DFT results

rubidium triborate (P2$_{1}$2$_{1}$2$_{1}$)
functional: DFT-r2SCAN
computed smallest valence-to-conduction band separation at the same k-point: 6.12 eV

V$_{6}$Cr$_{5}$Ni (Immm)
functional: DFT-r2SCAN
normalized volume derivative of the magnetic moment, (V/M)(dM/dV): 4.35
bulk modulus of elasticity: 141 GPa